Simulation summary

According to HSE06 hybrid DFT, cadmium(II) fluoride (Fm-3m) has a theoretical band gap with spin-orbit coupling of 5.22 eV. In experiments on it, the band gap is 8.0 eV (approximate).

At the r2SCAN meta-GGA level, diplatinum silicide (I4/mmm) shows a theoretical band gap with spin-orbit coupling of 0.00 eV.

At the r2SCAN meta-GGA level, Zr5AgSb3 (P63/mcm) shows a theoretical band gap with spin-orbit coupling of 0.00 eV.

According to HSE06 hybrid DFT, Pd4GaBi (Pmna) has a theoretical band gap with spin-orbit coupling of 0.00 eV.

According to HSE06 hybrid DFT, NiThI (C2/m) has a theoretical band gap with spin-orbit coupling of 0.00 eV.

According to r2SCAN meta-GGA, La6Ni3Sn14 (Pmm2) has a theoretical band gap with spin-orbit coupling of 0.00 eV.

According to r2SCAN meta-GGA, Ga2IrRu (Fm-3m) has a theoretical band gap with spin-orbit coupling of 0.00 eV.

According to HSE06 hybrid DFT, Sc5GaTe4 (I4/m) has a theoretical band gap with spin-orbit coupling of 0.00 eV.

At the r2SCAN meta-GGA level, Pd5Sn7 (I4mm) shows a theoretical band gap with spin-orbit coupling of 0.00 eV.

According to HSE06 hybrid DFT, ordered Cs0.5K0.5HgSb (P-3m1) has a theoretical band gap with spin-orbit coupling of 0.27 eV.

At the r2SCAN meta-GGA level, CoPtRh14 (Amm2) shows a theoretical band gap with spin-orbit coupling of 0.00 eV.

According to r2SCAN meta-GGA, Ta4NiP (P4/mcc) has a theoretical band gap with spin-orbit coupling of 0.00 eV.